First-principles data

## rubidium uranyl nitrate in R3̄c, rhombohedral
DFT-r2SCAN results
remark: without LO-TO splitting
maximum zone-center phonon frequency (no LO-TO splitting): 1574 cm^-1

## CaO₆Pd₂Ra in P3m1, trigonal
PET-MAD-S 1.6 (machine-learned potential) results
remark: without LO-TO splitting
maximum zone-center phonon frequency (no LO-TO splitting): 613 cm^-1

## BaS₄Sc₂ in Pnma, orthorhombic
DFT-r2SCAN results
remark: without LO-TO splitting
maximum zone-center phonon frequency (no LO-TO splitting): 369 cm^-1

## NPtV₃ in Pm3̄m, cubic
GAM results
remark: without LO-TO splitting
maximum zone-center phonon frequency (no LO-TO splitting): 663 cm^-1

## Cu[B(OH)4]Cl in P4/n
DFT-r2SCAN results
remark: without LO-TO splitting
maximum zone-center phonon frequency (no LO-TO splitting): 3567 cm^-1

## At₂HY in P6₃/mmc, hexagonal
r2SCAN+D3(BJ) results
remark: without LO-TO splitting
maximum zone-center phonon frequency (no LO-TO splitting): 831 cm^-1

## Mg₂O₃Zn in P3m1, trigonal
DFT-PBEsol results
remark: without LO-TO splitting
maximum zone-center phonon frequency (no LO-TO splitting): 635 cm^-1

## Al₃Rh₂Ru in P4/mmm, tetragonal
PET-OMat-S (machine-learned potential) results
remark: without LO-TO splitting
maximum zone-center phonon frequency (no LO-TO splitting): 372 cm^-1

## SrMgTe2 in Pnma
r2SCAN+rVV10 results
remark: without LO-TO splitting
maximum zone-center phonon frequency (no LO-TO splitting): 309 cm^-1

## AgBr₂Rb in R3̄m, rhombohedral
DFT (LDA) results
remark: without LO-TO splitting
maximum zone-center phonon frequency (no LO-TO splitting): 130 cm^-1

## AuV₂ in C2/m, monoclinic, -1.6% axial strain in the [001] direction
DFT-PBEsol results
remark: without LO-TO splitting
maximum zone-center phonon frequency (no LO-TO splitting): 312 cm^-1

## BaFe₂O₁₄P₄ in P1̄, triclinic
r2SCAN+U results
remark: without LO-TO splitting
maximum zone-center phonon frequency (no LO-TO splitting): 1220 cm^-1

## B2 MnPd, (001)-plane biaxial strain: +1.2%
DFT-HSE06 results
remark: not the ground state; without LO-TO splitting
maximum zone-center phonon frequency (no LO-TO splitting): 200 cm^-1

## FeGaMn₂ in F4̄3m, cubic, (001)-plane biaxial strain: -2%
DFT-r2SCAN results
remark: without LO-TO splitting
maximum zone-center phonon frequency (no LO-TO splitting): 288 cm^-1

## In4GaPAs4 in R3m, +4.5% biaxial strain in the (0001) plane, other dimensions held
DFT-PBEsol results
remark: without LO-TO splitting
maximum zone-center phonon frequency (no LO-TO splitting): 313 cm^-1

## LaPdP in P63/mmc
PET-OMat-S (machine-learned potential) results
remark: without LO-TO splitting
maximum zone-center phonon frequency (no LO-TO splitting): 261 cm^-1

## Ba₂S₃Sr in P3̄m1, trigonal
DFT (LDA) results
remark: without LO-TO splitting
maximum zone-center phonon frequency (no LO-TO splitting): 251 cm^-1

## Ga₃Mg in Pm3̄m, cubic
DFT-r2SCAN results
remark: without LO-TO splitting
maximum zone-center phonon frequency (no LO-TO splitting): 230 cm^-1

## GaHf₂N in P6₃/mmc, hexagonal, +0.5% axial strain in the [11̄00] direction
DFT-r2SCAN results
remark: without LO-TO splitting
maximum zone-center phonon frequency (no LO-TO splitting): 534 cm^-1

## AgZnPS4 in Pna21
DFT-r2SCAN results
remark: without LO-TO splitting
maximum zone-center phonon frequency (no LO-TO splitting): 566 cm^-1

## SnPb5Se6 in P-31m
optPBE-vdW results
remark: without LO-TO splitting
maximum zone-center phonon frequency (no LO-TO splitting): 141 cm^-1

## Zn2SiO4 in I-42m
DFT-PBEsol results
remark: without LO-TO splitting
maximum zone-center phonon frequency (no LO-TO splitting): 892 cm^-1

## PtSi₂Zr₂ in Immm, orthorhombic
PET-OMat-S (machine-learned potential) results
remark: without LO-TO splitting
maximum zone-center phonon frequency (no LO-TO splitting): 427 cm^-1

## Ag₂BrCs₃ in P4/mmm, tetragonal, same cell size and shape as Cs₃Ag₂I
rev-vdW-DF2 results
remark: without LO-TO splitting
maximum zone-center phonon frequency (no LO-TO splitting): 77 cm^-1